Crystal; Symmetry; Method; Remark; Result
ordered Ba0.25Sr0.5Ca0.25Se; P2/m; r2SCAN+rVV10; -; "highest phonon frequency 219 cm-1; highest longitudinal phonon frequency at gamma 219 cm-1; mean phonon frequency 119 cm-1; Debye temperature of the mean phonon frequency 229 K; widest phonon gap 0 cm-1; zero point energy 22.2 meV/atom"
RbTbZnTe3; Cmcm; r2SCAN+rVV10; -; "highest phonon frequency 196 cm-1; highest longitudinal phonon frequency at gamma 196 cm-1; mean phonon frequency 98 cm-1; Debye temperature of the mean phonon frequency 188 K; widest phonon gap 0 cm-1; zero point energy 18.2 meV/atom"
Fe2TaTe3; P21/m; r2SCAN+rVV10; -; "highest phonon frequency 284 cm-1; mean phonon frequency 143 cm-1; Debye temperature of the mean phonon frequency 275 K; widest phonon gap 11 cm-1; zero point energy 26.6 meV/atom; isochoric specific heat at 298 K 0.211 J/(g K)"
Sn6Se5S; C2/m; r2SCAN+rVV10; "has imaginary modes; may be too low, without LO-TO splitting"; highest phonon frequency 186 cm-1
Pd(AsF6)2; P-1; r2SCAN+rVV10; -; "highest phonon frequency 786 cm-1; highest longitudinal phonon frequency at gamma 783 cm-1; mean phonon frequency 344 cm-1; Debye temperature of the mean phonon frequency 661 K; widest phonon gap 80 cm-1; zero point energy 64.0 meV/atom"
LaMgIrO6; P312; r²SCAN; "has imaginary modes; may be too low, without LO-TO splitting"; highest phonon frequency 759 cm-1
MgSe2O5; Pbcn; r²SCAN; -; "highest phonon frequency 911 cm-1; highest longitudinal phonon frequency at gamma 911 cm-1; mean phonon frequency 370 cm-1; Debye temperature of the mean phonon frequency 710 K; widest phonon gap 116 cm-1; zero point energy 68.8 meV/atom"
HfRuP; P-62m; r²SCAN; -; "highest phonon frequency 378 cm-1; mean phonon frequency 202 cm-1; Debye temperature of the mean phonon frequency 388 K; widest phonon gap 19 cm-1; zero point energy 37.6 meV/atom; isochoric specific heat at 298 K 0.219 J/(g K)"
pyroxene-type FeGeO3; -; r2SCAN+U; -; "highest phonon frequency 866 cm-1; highest longitudinal phonon frequency at gamma 849 cm-1; mean phonon frequency 379 cm-1; Debye temperature of the mean phonon frequency 728 K; widest phonon gap 114 cm-1; zero point energy 70.5 meV/atom"
Sc3FeC4; Immm; r²SCAN; -; "highest phonon frequency 1049 cm-1; mean phonon frequency 412 cm-1; Debye temperature of the mean phonon frequency 790 K; widest phonon gap 305 cm-1; zero point energy 76.6 meV/atom; isochoric specific heat at 298 K 0.605 J/(g K)"
TlAlSiO4; Pnma; r²SCAN; -; "highest phonon frequency 1196 cm-1; highest longitudinal phonon frequency at gamma 1196 cm-1; mean phonon frequency 439 cm-1; Debye temperature of the mean phonon frequency 843 K; widest phonon gap 137 cm-1; zero point energy 81.7 meV/atom"
Al2SeS2; C2/m; r2SCAN+rVV10; -; "highest phonon frequency 551 cm-1; highest longitudinal phonon frequency at gamma 551 cm-1; mean phonon frequency 253 cm-1; Debye temperature of the mean phonon frequency 486 K; widest phonon gap 18 cm-1; zero point energy 47.1 meV/atom"